Formula & Space group & Method & Remark & Result \\
\hline
PdZn & #59 & DFT (LDA) & - & cell volume (4 atoms) 54.64 Å³; volume per atom 13.66 Å³ \\
Be$_2$MgP$_2$ & #164 & DFT (r2SCAN) & - & unit-cell volume 71.30 Å³; number of formula units Z 1 \\
Pt$_2$RhZn & #119 & MS2 & - & cell volume V 113.3 Å³; number of atoms in the cell 8 \\
N$_2$TiV & #25 & DFT-PBEsol & - & conventional cell volume 35.76 Å³; number of atoms in the cell 4 \\
Ba2MgCdZn2Se6 & C2/m & PET-OMat-S (machine-learned potential) & - & volume of the unit cell (24 atoms) 651.5 Å³ \\
ordered InSb$_{0.25}$As$_{0.75}$ & #215 & DFT-PBE & - & volume of the conventional unit cell 250.5 Å³; number of atoms in the cell 8 \\
In2GaScSb4 & P3m1 & MACE-MPA-0+D3(BJ) (machine-learned potential) & - & volume of the unit cell 265.5 Å³; number of formula units Z 1; volume per atom 33.19 Å³ \\
KScTe$_2$ & #113 & AM05 & - & unit cell volume 267.4 Å³; number of formula units Z 2 \\
AgBr$_5$ClCs$_2$Pb & #107 & hybrid DFT (HSE06) & - & unit cell volume (Z = 2) 708.0 Å³ \\
Li7TaO6 & R3 & optB88-vdW & - & volume of the conventional unit cell (hexagonal axes, Z = 3) 393.6 Å³ \\
Co$_4$GeSc$_2$Sn & #129 & PET-OMat-S (machine-learned potential) & - & cell volume 225.6 Å³; number of formula units Z 2 \\
orthorhombic PtAlIn3Ga intermetallic & I2_12_12_1, no. 24 & MACE-MPA-0 (machine-learned potential) & - & volume of the unit cell 540.7 Å³; number of formula units Z 4 \\
O3-type BiNa$_3$Ni$_2$O$_6$ & - & r2SCAN+U & - & unit-cell volume 271.2 Å³; number of atoms in the cell 24 \\
HfS$_6$SnZr & #8 & r2SCAN+rVV10 & - & conventional cell volume (18 atoms) 413.1 Å³ \\
InScTe$_3$ & #160 & hybrid DFT (HSE06) & - & unit cell volume (hexagonal axes, 15 atoms) 512.1 Å³; volume per atom 34.14 Å³ \\
Ba$_8$Br$_{15}$ & #6 & r2SCAN+rVV10 & - & unit cell volume (Z = 1) 789.8 Å³ \\
Ba$_2$O$_6$SeZn & #225 & hybrid DFT (HSE06) & - & cell volume 503.3 Å³; number of formula units Z 4; volume per atom 12.58 Å³ \\
Pb3SnTe4 & P4/mmm & GFN1-xTB (tight binding) & - & cell volume V (Z = 1) 231.3 Å³ \\
K3LuBr6 & C2/c & r2SCAN+rVV10 & - & unit cell volume (Z = 4) 1350 Å³; volume per atom 33.75 Å³ \\
beryllium telluride & #164 & r2SCAN+rVV10 & - & unit cell volume (4 atoms) 94.88 Å³; volume per atom 23.72 Å³ \\
chromium diarsenide & #194 & MACE-MPA-0 (machine-learned potential) & doubtful: it relaxed to a cell whose proportions differ from the given one's by over 8% & cell volume V (Z = 2) 99.08 Å³ \\
Fe$_6$Ga$_4$Mo$_2$Sc & #71 & DFT (r2SCAN) & - & unit-cell volume 363.2 Å³; number of formula units Z 2 \\
AuSn & #62 & DFT (r2SCAN) & - & unit cell volume (8 atoms) 175.9 Å³; volume per atom 21.99 Å³ \\
BaAg2VS4 & I222 & MACE-MPA-0 (machine-learned potential) & - & unit cell volume 391.7 Å³; number of formula units Z 2 \\